Formula & Space group & Theory & Volume [Å³/atom] \\
\hline
Al1 In2 N5 Sc2 & R$\bar{3}$m & DFT-HSE06 & 11.2 \\
Cu2 Mg6 Rh1 & P$\bar{3}$m1 & DFT-r2SCAN & 17.1 \\